Simulation summary

r²SCAN run on Ir1 Mn1 Si1 Ti1 (#216) finished: gravimetric heat capacity at constant volume (298 K) = 0.271 J/(g K)
r²SCAN run on Al2 La4 O9 (#14) finished: gravimetric heat capacity at constant volume (298 K) = 0.388 J/(g K)
r2SCAN+U run on huntite-type LaFe₃(BO₃)₄ finished: gravimetric heat capacity at constant volume (298 K) = 0.588 J/(g K)
r²SCAN run on half-Heusler TiNiGe (F-43m) finished: gravimetric heat capacity at constant volume (298 K) = 0.377 J/(g K)
r²SCAN run on Ag1 Cu1 O4 Sc2 (#187) finished: gravimetric heat capacity at constant volume (298 K) = 0.486 J/(g K)
r²SCAN run on Ca1 Ge2 N4 Zn1 (#82) finished: gravimetric heat capacity at constant volume (298 K) = 0.473 J/(g K)
r²SCAN run on Sc2Se3 (R-3) finished: gravimetric heat capacity at constant volume (298 K) = 0.360 J/(g K)
r²SCAN run on Cu1 O10 P2 Ti2 (#14) finished: gravimetric heat capacity at constant volume (298 K) = 0.651 J/(g K)
r²SCAN run on La2 O6 Sr1 Zr1 (#146) finished: gravimetric heat capacity at constant volume (298 K) = 0.378 J/(g K)
r²SCAN run on Nd2(SO4)3 (C2/c) finished: gravimetric heat capacity at constant volume (298 K) = 0.477 J/(g K)
r²SCAN run on Ge1 Ir1 Mn1 Ti1 (#216) finished: gravimetric heat capacity at constant volume (298 K) = 0.247 J/(g K)
r²SCAN run on B1 C1 Li1 (#194) finished: gravimetric heat capacity at constant volume (298 K) = 1.32 J/(g K)